Calculated properties

| Formula | Space group | Method | Remark | Result |
|---|---|---|---|---|
| Ba2Fe2Al2H13 | P1 | r²SCAN | the magnetic order is undecided | abs(P(EF)) 5 %; ferromagnetic stabilization energy relative to the lowest competing magnetic order 1 meV per magnetic atom |
| rhombohedral Bi4Tl3O12 | R3 | r²SCAN | - | abs(P(EF)) 83 % |